{"compound": "Zr2Ir3Ga", "space_group": "P6_3/mmc", "method": "DFT (r2SCAN)", "free-carrier plasma frequency [eV]": 3.45, "Fermi velocity v_F (rms) [×10⁵ m/s]": 3.40, "ρ_0 × λ [×10⁻¹⁶ Ω m²]": 15.2, "min. plasma freq. [eV]": 3.20, "plasma frequency along the direction where it is highest [eV]": 3.90, "product of resistivity and electron mean free path along the most favourable axis [×10⁻¹⁶ Ω m²]": 12.5}
{"compound": "SrFeTa2N4", "space_group": "Cmcm", "method": "DFT (r2SCAN)", "free-carrier plasma frequency [eV]": 1.60, "Fermi velocity v_F (rms) [×10⁵ m/s]": 3.05, "ρ_0 × λ [×10⁻¹⁶ Ω m²]": 66.4, "min. plasma freq. [eV]": 0.85, "plasma frequency along the direction where it is highest [eV]": 2.30, "product of resistivity and electron mean free path along the most favourable axis [×10⁻¹⁶ Ω m²]": 37.9}
{"compound": "Ca2InGe2", "space_group": "P4/mbm", "method": "DFT (r2SCAN)", "free-carrier plasma frequency [eV]": 3.76, "Fermi velocity v_F (rms) [×10⁵ m/s]": 5.77, "ρ_0 × λ [×10⁻¹⁶ Ω m²]": 22.1, "min. plasma freq. [eV]": 3.09, "plasma frequency along the direction where it is highest [eV]": 4.06, "product of resistivity and electron mean free path along the most favourable axis [×10⁻¹⁶ Ω m²]": 21.0}
{"compound": "Ca2Au3Bi", "space_group": "P6/mmm", "method": "DFT (r2SCAN)", "free-carrier plasma frequency [eV]": 4.53, "Fermi velocity v_F (rms) [×10⁵ m/s]": 6.82, "ρ_0 × λ [×10⁻¹⁶ Ω m²]": 19.5, "min. plasma freq. [eV]": 3.94, "plasma frequency along the direction where it is highest [eV]": 5.54, "product of resistivity and electron mean free path along the most favourable axis [×10⁻¹⁶ Ω m²]": 15.2}
{"compound": "Ti2InSb3", "space_group": "P-4m2", "method": "DFT (r2SCAN)", "free-carrier plasma frequency [eV]": 2.08, "Fermi velocity v_F (rms) [×10⁵ m/s]": 3.86, "ρ_0 × λ [×10⁻¹⁶ Ω m²]": 48.6, "min. plasma freq. [eV]": 1.46, "plasma frequency along the direction where it is highest [eV]": 2.33, "product of resistivity and electron mean free path along the most favourable axis [×10⁻¹⁶ Ω m²]": 40.3}
{"compound": "Pt2AuGe4", "space_group": "R-3m", "method": "DFT (r2SCAN)", "free-carrier plasma frequency [eV]": 5.45, "Fermi velocity v_F (rms) [×10⁵ m/s]": 8.12, "ρ_0 × λ [×10⁻¹⁶ Ω m²]": 13.9, "min. plasma freq. [eV]": 3.95, "plasma frequency along the direction where it is highest [eV]": 6.07, "product of resistivity and electron mean free path along the most favourable axis [×10⁻¹⁶ Ω m²]": 11.4}
{"compound": "RuRhAl2", "space_group": "Fm-3m", "method": "DFT (r2SCAN)", "free-carrier plasma frequency [eV]": 6.54, "Fermi velocity v_F (rms) [×10⁵ m/s]": 9.46, "ρ_0 × λ [×10⁻¹⁶ Ω m²]": 10.9}
{"compound": "Mg4Rh2AlSi", "space_group": "P-6m2", "method": "DFT (r2SCAN)", "free-carrier plasma frequency [eV]": 5.30, "Fermi velocity v_F (rms) [×10⁵ m/s]": 7.38, "ρ_0 × λ [×10⁻¹⁶ Ω m²]": 14.4, "min. plasma freq. [eV]": 1.84, "plasma frequency along the direction where it is highest [eV]": 6.35, "product of resistivity and electron mean free path along the most favourable axis [×10⁻¹⁶ Ω m²]": 10.5}
{"compound": "La2Au6Al3", "space_group": "R-3c", "method": "DFT (r2SCAN)", "free-carrier plasma frequency [eV]": 2.43, "Fermi velocity v_F (rms) [×10⁵ m/s]": 3.06, "ρ_0 × λ [×10⁻¹⁶ Ω m²]": 28.1, "min. plasma freq. [eV]": 2.26, "plasma frequency along the direction where it is highest [eV]": 2.76, "product of resistivity and electron mean free path along the most favourable axis [×10⁻¹⁶ Ω m²]": 23.3}
{"compound": "Rb2Au3Sn2", "space_group": "P2_1/c", "method": "DFT (r2SCAN)", "free-carrier plasma frequency [eV]": 1.81, "Fermi velocity v_F (rms) [×10⁵ m/s]": 3.59, "ρ_0 × λ [×10⁻¹⁶ Ω m²]": 57.6, "min. plasma freq. [eV]": 1.65, "plasma frequency along the direction where it is highest [eV]": 1.89, "product of resistivity and electron mean free path along the most favourable axis [×10⁻¹⁶ Ω m²]": 53.2}
{"compound": "Sr2Ir3AgSn4", "space_group": "P-4m2", "method": "DFT (r2SCAN)", "free-carrier plasma frequency [eV]": 3.73, "Fermi velocity v_F (rms) [×10⁵ m/s]": 4.52, "ρ_0 × λ [×10⁻¹⁶ Ω m²]": 17.1, "min. plasma freq. [eV]": 2.54, "plasma frequency along the direction where it is highest [eV]": 4.20, "product of resistivity and electron mean free path along the most favourable axis [×10⁻¹⁶ Ω m²]": 13.6}
{"compound": "Sc6Mo7", "space_group": "R-3m", "method": "DFT (r2SCAN)", "free-carrier plasma frequency [eV]": 4.08, "Fermi velocity v_F (rms) [×10⁵ m/s]": 3.23, "ρ_0 × λ [×10⁻¹⁶ Ω m²]": 10.4, "min. plasma freq. [eV]": 2.43, "plasma frequency along the direction where it is highest [eV]": 4.69, "product of resistivity and electron mean free path along the most favourable axis [×10⁻¹⁶ Ω m²]": 8.07}
{"compound": "Sr2Ca2Ni3C5", "space_group": "C2/m", "method": "DFT (r2SCAN)", "free-carrier plasma frequency [eV]": 1.38, "Fermi velocity v_F (rms) [×10⁵ m/s]": 2.57, "ρ_0 × λ [×10⁻¹⁶ Ω m²]": 69.9, "min. plasma freq. [eV]": 0.68, "plasma frequency along the direction where it is highest [eV]": 1.91, "product of resistivity and electron mean free path along the most favourable axis [×10⁻¹⁶ Ω m²]": 39.4}
{"compound": "ScPtGa4", "space_group": "Cmcm", "method": "DFT (r2SCAN)", "free-carrier plasma frequency [eV]": 4.45, "Fermi velocity v_F (rms) [×10⁵ m/s]": 7.07, "ρ_0 × λ [×10⁻¹⁶ Ω m²]": 18.5, "min. plasma freq. [eV]": 3.50, "plasma frequency along the direction where it is highest [eV]": 5.52, "product of resistivity and electron mean free path along the most favourable axis [×10⁻¹⁶ Ω m²]": 12.2}
{"compound": "SrRuGa4", "space_group": "Pmma", "method": "DFT (r2SCAN)", "free-carrier plasma frequency [eV]": 3.87, "Fermi velocity v_F (rms) [×10⁵ m/s]": 4.94, "ρ_0 × λ [×10⁻¹⁶ Ω m²]": 17.7, "min. plasma freq. [eV]": 2.40, "plasma frequency along the direction where it is highest [eV]": 5.16, "product of resistivity and electron mean free path along the most favourable axis [×10⁻¹⁶ Ω m²]": 10.6}
{"compound": "Mg5MnRh6", "space_group": "Cmmm", "method": "DFT (r2SCAN)", "free-carrier plasma frequency [eV]": 4.18, "Fermi velocity v_F (rms) [×10⁵ m/s]": 4.56, "ρ_0 × λ [×10⁻¹⁶ Ω m²]": 14.1, "min. plasma freq. [eV]": 4.14, "plasma frequency along the direction where it is highest [eV]": 4.26, "product of resistivity and electron mean free path along the most favourable axis [×10⁻¹⁶ Ω m²]": 13.6}
{"compound": "TiNbPdAl", "space_group": "P4mm", "method": "DFT (r2SCAN)", "free-carrier plasma frequency [eV]": 3.26, "Fermi velocity v_F (rms) [×10⁵ m/s]": 4.15, "ρ_0 × λ [×10⁻¹⁶ Ω m²]": 21.2, "min. plasma freq. [eV]": 3.01, "plasma frequency along the direction where it is highest [eV]": 3.71, "product of resistivity and electron mean free path along the most favourable axis [×10⁻¹⁶ Ω m²]": 19.1}
{"compound": "TaAgAu4", "space_group": "P4/mmm", "method": "DFT (r2SCAN)", "free-carrier plasma frequency [eV]": 5.91, "Fermi velocity v_F (rms) [×10⁵ m/s]": 7.31, "ρ_0 × λ [×10⁻¹⁶ Ω m²]": 11.2, "min. plasma freq. [eV]": 4.67, "plasma frequency along the direction where it is highest [eV]": 6.45, "product of resistivity and electron mean free path along the most favourable axis [×10⁻¹⁶ Ω m²]": 9.33}
{"compound": "Co4RhPd", "space_group": "F-43m", "method": "DFT (r2SCAN)", "free-carrier plasma frequency [eV]": 5.76, "Fermi velocity v_F (rms) [×10⁵ m/s]": 4.09, "ρ_0 × λ [×10⁻¹⁶ Ω m²]": 8.69, "spin polarization of the current [%]": 58}
{"compound": "Sr2Ag3InSb4", "space_group": "P-4m2", "method": "r2SCAN+rVV10", "free-carrier plasma frequency [eV]": 4.70, "Fermi velocity v_F (rms) [×10⁵ m/s]": 11.1, "ρ_0 × λ [×10⁻¹⁶ Ω m²]": 25.5, "min. plasma freq. [eV]": 0.52, "plasma frequency along the direction where it is highest [eV]": 5.75, "product of resistivity and electron mean free path along the most favourable axis [×10⁻¹⁶ Ω m²]": 17.1}
{"compound": "BaRhZn3", "space_group": "Pm-3m", "method": "DFT (r2SCAN)", "free-carrier plasma frequency [eV]": 4.41, "Fermi velocity v_F (rms) [×10⁵ m/s]": 5.76, "ρ_0 × λ [×10⁻¹⁶ Ω m²]": 16.3}
{"compound": "TiPtP", "space_group": "P-62m", "method": "DFT (r2SCAN)", "free-carrier plasma frequency [eV]": 2.62, "Fermi velocity v_F (rms) [×10⁵ m/s]": 2.37, "ρ_0 × λ [×10⁻¹⁶ Ω m²]": 19.1, "min. plasma freq. [eV]": 2.53, "plasma frequency along the direction where it is highest [eV]": 2.79, "product of resistivity and electron mean free path along the most favourable axis [×10⁻¹⁶ Ω m²]": 16.6}
{"compound": "Ti8MoAl2", "space_group": "C2/m", "method": "DFT (r2SCAN)", "free-carrier plasma frequency [eV]": 1.55, "Fermi velocity v_F (rms) [×10⁵ m/s]": 1.59, "ρ_0 × λ [×10⁻¹⁶ Ω m²]": 36.4, "min. plasma freq. [eV]": 1.46, "plasma frequency along the direction where it is highest [eV]": 1.68, "product of resistivity and electron mean free path along the most favourable axis [×10⁻¹⁶ Ω m²]": 32.2}
{"compound": "MgZr2TaN4", "space_group": "P2/m", "method": "DFT (r2SCAN)", "free-carrier plasma frequency [eV]": 5.97, "Fermi velocity v_F (rms) [×10⁵ m/s]": 7.64, "ρ_0 × λ [×10⁻¹⁶ Ω m²]": 11.3, "min. plasma freq. [eV]": 5.35, "plasma frequency along the direction where it is highest [eV]": 6.50, "product of resistivity and electron mean free path along the most favourable axis [×10⁻¹⁶ Ω m²]": 10.2}
{"compound": "Mg4Rh5In", "space_group": "P4/mmm", "method": "DFT (r2SCAN)", "free-carrier plasma frequency [eV]": 6.04, "Fermi velocity v_F (rms) [×10⁵ m/s]": 7.17, "ρ_0 × λ [×10⁻¹⁶ Ω m²]": 10.0, "min. plasma freq. [eV]": 5.05, "plasma frequency along the direction where it is highest [eV]": 6.48, "product of resistivity and electron mean free path along the most favourable axis [×10⁻¹⁶ Ω m²]": 8.55}
{"compound": "Mg2Ir3Ge2", "space_group": "R-3m", "method": "DFT (r2SCAN)", "free-carrier plasma frequency [eV]": 4.97, "Fermi velocity v_F (rms) [×10⁵ m/s]": 5.67, "ρ_0 × λ [×10⁻¹⁶ Ω m²]": 13.7, "min. plasma freq. [eV]": 2.01, "plasma frequency along the direction where it is highest [eV]": 5.91, "product of resistivity and electron mean free path along the most favourable axis [×10⁻¹⁶ Ω m²]": 10.1}
{"compound": "HfFe2Si2", "space_group": "Pbcm", "method": "DFT (r2SCAN)", "free-carrier plasma frequency [eV]": 1.63, "Fermi velocity v_F (rms) [×10⁵ m/s]": 1.63, "ρ_0 × λ [×10⁻¹⁶ Ω m²]": 32.2, "min. plasma freq. [eV]": 1.35, "plasma frequency along the direction where it is highest [eV]": 1.80, "product of resistivity and electron mean free path along the most favourable axis [×10⁻¹⁶ Ω m²]": 26.1}
{"compound": "Sc2PdZn3", "space_group": "Fmmm", "method": "DFT (r2SCAN)", "free-carrier plasma frequency [eV]": 4.19, "Fermi velocity v_F (rms) [×10⁵ m/s]": 4.80, "ρ_0 × λ [×10⁻¹⁶ Ω m²]": 14.5, "min. plasma freq. [eV]": 3.37, "plasma frequency along the direction where it is highest [eV]": 5.17, "product of resistivity and electron mean free path along the most favourable axis [×10⁻¹⁶ Ω m²]": 9.76}
{"compound": "Sc5Pd2Pt5", "space_group": "C2/m", "method": "DFT (r2SCAN)", "free-carrier plasma frequency [eV]": 3.80, "Fermi velocity v_F (rms) [×10⁵ m/s]": 4.34, "ρ_0 × λ [×10⁻¹⁶ Ω m²]": 16.2, "min. plasma freq. [eV]": 3.35, "plasma frequency along the direction where it is highest [eV]": 4.13, "product of resistivity and electron mean free path along the most favourable axis [×10⁻¹⁶ Ω m²]": 13.7}
{"compound": "YCo4B4", "space_group": "P4_2/n", "method": "DFT (r2SCAN)", "free-carrier plasma frequency [eV]": 1.77, "Fermi velocity v_F (rms) [×10⁵ m/s]": 2.11, "ρ_0 × λ [×10⁻¹⁶ Ω m²]": 35.6, "min. plasma freq. [eV]": 1.15, "plasma frequency along the direction where it is highest [eV]": 2.61, "product of resistivity and electron mean free path along the most favourable axis [×10⁻¹⁶ Ω m²]": 17.2}
{"compound": "RbYCuSe3", "space_group": "P2_1/m", "method": "r2SCAN+rVV10", "free-carrier plasma frequency [eV]": 1.66, "Fermi velocity v_F (rms) [×10⁵ m/s]": 2.28, "ρ_0 × λ [×10⁻¹⁶ Ω m²]": 43.1, "min. plasma freq. [eV]": 0.71, "plasma frequency along the direction where it is highest [eV]": 2.39, "product of resistivity and electron mean free path along the most favourable axis [×10⁻¹⁶ Ω m²]": 21.7}
{"compound": "BaRh4P2", "space_group": "P4_2/mnm", "method": "DFT (r2SCAN)", "free-carrier plasma frequency [eV]": 3.93, "Fermi velocity v_F (rms) [×10⁵ m/s]": 4.23, "ρ_0 × λ [×10⁻¹⁶ Ω m²]": 14.0, "min. plasma freq. [eV]": 2.70, "plasma frequency along the direction where it is highest [eV]": 5.64, "product of resistivity and electron mean free path along the most favourable axis [×10⁻¹⁶ Ω m²]": 6.93}